crystal & space group & system & theory & remark & result \\
\hline
MnFe2Ni & I4/mmm & +2% biaxial strain in the (001) plane, other dimensions held & r2SCAN-L & - & near-Fermi-level density of states (DOS, window half-width ≈ 0.2 eV) 1.178 states/eV per atom; average electron speed at the Fermi level 2.117 10⁵ m/s; DOS spin polarization near EF 3.06 %; maximum atom-resolved spin moment 3.123 μ_B \\
InSnAu₄ & Cmmm & - & DFT (PBEsol) & - & near-Fermi-level density of states (DOS, window half-width ≈ 0.2 eV) 0.334 states/eV per atom; modulus of rigidity (Hill average) 20.03 GPa; Hill-averaged Young's modulus 56.74 GPa; ħω_p (directional average) 7.362 eV; product of resistivity and electron mean free path, averaged over directions 10.31 10⁻¹⁶ Ω m²; isotropic Poisson ratio (VRH) 0.416 \\
Ag₅Sr & P6/mmm & (112̄0)-plane biaxial strain: -3% & SCAN+rVV10 & - & near-Fermi-level density of states (DOS, window half-width ≈ 0.2 eV) 0.385 states/eV per atom; strain energy per atom 11.16 meV/atom; ⟨σ∥⟩ (tension positive) -3.091 GPa \\
GaPtZr & P6₃/mmc & [112̄0] axis strained by +1.5%, remaining dimensions unchanged & HSE06 hybrid DFT & - & near-Fermi-level density of states (DOS, window half-width ≈ 0.2 eV) 0.489 states/eV per atom; strain energy per atom 3.722 meV/atom; uniaxial stress (+ tensile, − compressive) 4.425 GPa \\
CuSc₂C₂ & C2/m & - & LAK & - & near-Fermi-level density of states (DOS, window half-width ≈ 0.2 eV) 0.328 states/eV per atom \\
Co₃IrRu₂Ta₂ & C2/m & - & HSE06 hybrid DFT & - & near-Fermi-level density of states (DOS, window half-width ≈ 0.2 eV) 0.532 states/eV per atom; modulus of rigidity (Hill average) 161.2 GPa; Hill-averaged Young's modulus 409.5 GPa; isotropic Poisson ratio (VRH) 0.270; longitudinal wave speed cL in a polycrystal 5.905 km s⁻¹; polycrystalline transverse sound velocity 3.313 km s⁻¹ \\
AgNi₃Al₄ & P4̄m2 & [001] axis strained by +1.6%, remaining dimensions unchanged & DFT (PBEsol) & - & near-Fermi-level density of states (DOS, window half-width ≈ 0.2 eV) 0.331 states/eV per atom; strain energy per atom 2.045 meV/atom; uniaxial stress (+ tensile, − compressive) 3.196 GPa \\
Ag₃Au₂Ca₂ & C2/m & - & r2SCAN meta-GGA & - & near-Fermi-level density of states (DOS, window half-width ≈ 0.2 eV) 0.284 states/eV per atom \\
NbZnF₆ & Fm3̄m & (001)-plane biaxial strain: -1.5% & TM & doubtful: the average over energy may be far from the value at the Fermi level itself, and can even change the other way & near-Fermi-level density of states (DOS, window half-width ≈ 0.2 eV) 1.817 states/eV per atom \\
ZnPt₂Ru & I4̄m2 & - & MS2 & - & near-Fermi-level density of states (DOS, window half-width ≈ 0.2 eV) 0.760 states/eV per atom; average electron speed at the Fermi level 2.286 10⁵ m/s \\
PbCs₃Sb₃ & Cm & - & DFT (PBEsol) & - & near-Fermi-level density of states (DOS, window half-width ≈ 0.2 eV) 0.131 states/eV per atom \\
ZnCu₄Hf & F4̄3m & [110] axis strained by -1.5%, remaining dimensions unchanged & DFT (PBEsol) & - & near-Fermi-level density of states (DOS, window half-width ≈ 0.2 eV) 0.193 states/eV per atom; strain energy per atom 2.652 meV/atom; uniaxial stress (+ tensile, − compressive) -4.165 GPa \\